GaAl7O12 in R-3, O vacancy, site 18f at 0.0 0.16 0.25; r²SCAN with HSE06 band edges (remark: further charges may be stable); unpaired electrons (charge +2): 0.00; unpaired electrons (charge +1): 1; unpaired electrons (charge 0): 0.00; unpaired electrons (charge -1): 1; unpaired electrons (charge -2): 0.00
CsFeMo2O8 in #147; r²SCAN+U; elastic constant (C11): 44.2 GPa; elastic constant (C12): -11.1 GPa; elastic constant (C13): 11.4 GPa; elastic constant (C33): 22.7 GPa; elastic constant (C44): 18.1 GPa; elastic constant (C14): -0.6 GPa
Eu3Mg2Cu2P4 in #164; HSE12s (remark: doubtful); theoretical band gap: 0.5 eV
Ga3AlN4 in Cm, O on N's site, site 2a at 0.44 0 0.77, in the growth that favours it most; r²SCAN with HSE06 band edges (remark: further charges may be stable); formation energy with Fermi level at valence band top (charge +1): -1.45 eV; formation energy with Fermi level at valence band top (charge 0): 2.24 eV; formation energy with Fermi level at valence band top (charge -1): 6.72 eV
Im-3m Li(110) on P6/mmm YSi2(10-10), fit 2; r²SCAN+rVV10; work of separation: 1.93 J/m²; shortest distance across: 2.52 Å; contact potential: -1.32 eV
TaFeRh2 in P4/mmm; DFT-PBEsol; density of states within about 0.2 eV of the Fermi level: 0.835 states/eV per atom; mean Fermi velocity: 3.713 10⁵ m/s; spin polarisation near the Fermi level: -3.24 %; shear modulus (Hill average): 133.4 GPa; Young's modulus (Hill average): 337.6 GPa; elastic constant C11: 329.9 GPa
K2LiCoF6 in #71; r²SCAN+U; energy above hull: 0.0 meV/atom; density: 3.42 g/cm³
InAl2SnS6 in C2/c; DFT-r2SCAN; elastic constant (C46): 12.3 GPa
Li2FeP4O12 in #52; DFT-HSE06; theoretical least direct gap: 4.47 eV; density: 2.77 g/cm³; energy above competing phases: 3 meV/atom
Cu5Sc5O13 in #1; DFT-r2SCAN; volume: 12 Å³/atom
K3Pu2ZrS6 in #12; r²SCAN+rVV10; formation energy: -1.9 eV/atom
MoSi2-type Ti2Pd; DFT-r2SCAN; resistivity at 300 K (a): 14 μΩ cm; resistivity at 300 K (c): 20 μΩ cm
La3YCo in #12; DFT-r2SCAN; interband ε2 (3 eV): 13; interband ε2 (5 eV): 4.1
TbMo6Se8 in #148; DFT-r2SCAN (remark: metallic, and in good metals electrons carry most of the heat); bulk over shear modulus: 2.02; longitudinal sound speed: 4.26 km/s; transverse sound speed: 2.32 km/s; mean sound speed: 2.59 km/s; Debye temperature: 281 K; minimum lattice thermal conductivity: 0.66 W/(m K)
Y2TiRh5B2 in #127; DFT-r2SCAN; unscreened plasma energy of free electrons: 3.41 eV; least unscreened plasma energy over polarisations: 1.88 eV; lowest plasmon: 12.94 eV; sunlight absorbed by an opaque piece: 47 %; daylight through a 10 nm film: 27 %; width of hyperbolic range: 0.00 eV
Sc3Zr3In in #176; DFT-r2SCAN; elastic constant (C11): 113 GPa; elastic constant (C12): 63.8 GPa; elastic constant (C13): 46.8 GPa; elastic constant (C33): 127 GPa; elastic constant (C44): 31.7 GPa
KCu2(SO4)2(OH)·H2O in #8; DFT-HSE06; sizes of the largest moments within atomic spheres (Cu): 0.78 μB
Sr2LaAu in P4mm; DFT-r2SCAN; plasma frequency: 2.02 eV; rms Fermi velocity: 2.91 ×10⁵ m/s; resistivity times mean free path: 39.8 ×10⁻¹⁶ Ω m²; lowest plasma frequency: 0.78 eV; highest plasma frequency: 2.42 eV; resistivity times mean free path along best axis: 28.4 ×10⁻¹⁶ Ω m²
ScHf4Ti in #5; DFT-r2SCAN (remark: metallic, and in good metals electrons carry most of the heat); bulk over shear modulus: 1.71; longitudinal sound speed: 4.15 km/s; transverse sound speed: 2.38 km/s; mean sound speed: 2.64 km/s; Debye temperature: 282 K; minimum lattice thermal conductivity: 0.64 W/(m K)
Hf6CuGa2 in P-62m; DFT-r2SCAN; bulk modulus: 128 GPa
VNi12In3 in #123; DFT-r2SCAN; electrons per atom (filled shells, In 5p): 2.5; band centre from the Fermi level (filled shells, In 5p): -4.07 eV
Ti2IrAl in #216; DFT-r2SCAN (remark: metallic, and in good metals electrons carry most of the heat); bulk over shear modulus: 2.23; longitudinal sound speed: 5.75 km/s; transverse sound speed: 3.05 km/s; mean sound speed: 3.41 km/s; Debye temperature: 411 K; minimum lattice thermal conductivity: 1.1 W/(m K)
Sc2AuIn in #123; DFT (LDA); theoretical band gap: 0.0 eV
CaFeTi2O6 in P42/nmc; r²SCAN+U; magnetisation: 0.44 T